Simulation summary

## YPt5Al [P4/mmm]
r2SCAN meta-GGA results
EFG Vzz (Y): -2.09 ×10²¹ V/m²
quadrupole asymmetry parameter for yttrium: 0.00
EFG Vzz (Al): 0.09 ×10²¹ V/m²
quadrupole asymmetry parameter for aluminum: 0.00
abs(CQ) for Al: 0.318 MHz
maximum aluminum nuclear quadrupole resonance (NQR) frequency: 0.096 MHz

## Zr3CoPtNiAl3 [P-6]
r2SCAN meta-GGA results
enthalpy of formation: -0.8 eV/atom

## (NH4)2Mg3(SO4)3(OH)2·2H2O [Cmc21]
r2SCAN+rVV10 results
effective mass of electrons in the layer plane: 0.51 m₀
electron DOS effective mass: 0.51 m₀
effective conduction band density of states (300 K): 9.1e+18 cm⁻³
splitting between the lowest and second-lowest conduction bands: 1.53 eV
mh*: 10 m₀
hole effective mass parallel to the layers: 12 m₀

## Bi3AsSe3 [P21/m], electrons
HSE06 + spin-orbit coupling results
Seebeck coefficient (1e+18 cm⁻³ doping, 900 K): -53 μV/K
Seebeck coefficient (1e+19 cm⁻³ doping, 900 K): -78 μV/K
Seebeck coefficient (1e+20 cm⁻³ doping, 900 K): -158 μV/K
Seebeck coefficient (1e+21 cm⁻³ doping, 900 K): -80 μV/K

## B1 yttrium monobismuthide, CB electrons
HSE06 + spin-orbit coupling results
Seebeck coefficient (1e+18 cm⁻³ doping, 900 K): -19 μV/K
Seebeck coefficient (1e+19 cm⁻³ doping, 900 K): -19 μV/K
Seebeck coefficient (1e+20 cm⁻³ doping, 900 K): -19 μV/K
Seebeck coefficient (1e+21 cm⁻³ doping, 900 K): -23 μV/K

## orthorhombic MgNiRuGa intermetallic [Pmmm, orthorhombic]
r2SCAN meta-GGA results
average volume per atom: 13 A^3/atom

## cubic Ti₆Cd₂C (titanium cadmium carbide) [Fm3̄m, cubic]
r2SCAN meta-GGA results
net magnetic moment μ: 0.4 Bohr magnetons per atom

## ScPd4In3 [I4/mmm]
r2SCAN meta-GGA results
abs. cross section per particle volume (small sphere in water, 400–700 nm): 19 μm²/μm³
abs. cross section per particle volume (small sphere in water, 700–1350 nm): 6.6 μm²/μm³